Simulation summary

r2SCAN+D4 gives Sc2Al (P6_3/mmc) a conventional cell volume of 126.5 Å³, a number of formula units Z of 2 and a volume per atom of 21.08 Å³. PBEsol gives K4Ca2Cd2Bi3Sb (Fmm2) a unit cell volume (48 atoms) of 1674 Å³. r²SCAN predicts that CeOs4As12 (Im-3) has a unit-cell volume (Z = 2) of 626.6 Å³ and a volume per atom of 18.43 Å³. PBEsol predicts that orthorhombic Cd2SnO4 has a unit cell volume of 178.4 Å³ and a number of formula units Z of 2. r²SCAN predicts that K4Na3LiSi8 (P21/c) has a cell volume (32 atoms) of 886.4 Å³ and a volume per atom of 27.70 Å³. PET-MAD-S 1.6 (machine-learned potential) gives In2Al3P5 (Imm2) a cell volume of 448.7 Å³ and a number of atoms in the cell of 20. PBEsol gives Ta2Au (I4/mcm) a cell volume (Z = 4) of 215.5 Å³. HSEsol predicts that ZnAlSbTe (Pmm2) has a unit cell volume of 113.8 Å³ and a number of formula units Z of 1. r2SCAN+D3(BJ)-ATM gives Na4Cl3Br (Pm-3m) a volume of the unit cell of 181.5 Å³ and a number of formula units Z of 1. PBE predicts that La6AlInN2 (Fm-3m) has a unit-cell volume of 1075 Å³ and a number of atoms in the cell of 40. PET-OMat-S (machine-learned potential) gives NiPt (P2/m) a cell volume (Z = 6) of 160.2 Å³. r2SCAN+rVV10 gives CaRhBi2 (P4/nmm) a volume of the unit cell (Z = 2) of 202.6 Å³.